Simulation summary

| Formula | Space group | Theory | Result |
|---|---|---|---|
| CuGa2AsS2 | I-4m2 | HISS | unit cell volume 239.2 Å³; number of atoms in the cell 12; volume per atom 19.93 Å³ |
| SrGaSiH | P3m1 | PBE0 | unit cell volume 74.92 Å³; number of formula units Z 1 |
| Zr$_{4}$SeS | C2/m | PBEsol | unit cell volume 490.9 Å³; number of formula units Z 4 |
| Cu$_{2}$HgI$_{4}$ | P-42m | GFN1-xTB (tight binding) | unit cell volume 238.2 Å³; number of atoms in the cell 7 |
| HfZr3S8 | C2/m | PBEsol | unit cell volume 441.0 Å³; number of formula units Z 2 |
| Cd$_{5}$Te$_{4}$S | R3m | r2SCAN | unit cell volume (hexagonal axes) 994.5 Å³; number of formula units Z 3; volume per atom 33.15 Å³ |
| CsRb$_{2}$PtO$_{4}$ | Immm | r2SCAN | unit cell volume 344.6 Å³; number of atoms in the cell 16; volume per atom 21.54 Å³ |
| K2Mg3Cl8 | C2/m | r²SCAN+rVV10 | unit cell volume 676.3 Å³; number of atoms in the cell 26 |
| BiScO3 | Pca21 | r2SCAN | unit cell volume 545.2 Å³; number of formula units Z 8; volume per atom 13.63 Å³ |
| YScAlN$_{3}$ | Imm2 | r²SCAN+rVV10 | unit cell volume 138.8 Å³; number of formula units Z 2 |
| bcc Cr | - | r²SCAN+rVV10 | unit cell volume 25.56 Å³; number of atoms in the cell 2 |
| Sr$_{2}$YS$_{3}$ | I4/mmm | r²SCAN+rVV10 | unit cell volume (Z = 2) 295.4 Å³; volume per atom 24.62 Å³ |